[DFT-r2SCAN] LaNi2Ge2 (space group P4/nmm): interband ε2 (3 eV) = 11, interband ε2 (5 eV) = 8.5
[DFT-r2SCAN] ZrTaN (space group P4/nmm): interband ε2 (3 eV) = 7.9, interband ε2 (5 eV) = 7.6